Simulation summary

When Cd<sub>2</sub>Ni<sub>3</sub>O<sub>8</sub> in C2/m (temperature: 600, bands: hse06, carriers: holes, doping: 19) is calculated with AMSET without the carriers' screening of phonons (r2SCAN's bands fitted to HSE06's, with spin-orbit coupling), the Seebeck coefficient with 10¹⁹ holes per cm³ at 600 K by AMSET is 551 μV/K, the peak power factor with holes at 600 K by AMSET is 7.1 μW/(cm K²), the peak power factor with holes at 600 K by AMSET along the best axis is 11.6 μW/(cm K²), the ratio of the best axis's peak power factor with holes at 600 K by AMSET to the worst axis's at that doping is 6.8 and the peak figure of merit with holes at 600 K for an assumed lattice is 0.37.